DFT results

NiRh3Al3 (space group R-3) was studied in r²SCAN, where its density equals 8.26 g/cm³, its energy above competing phases equals 52 meV/atom, its cohesive energy equals 5.48 eV/atom and its states at Fermi level equals 0.33 per eV per atom.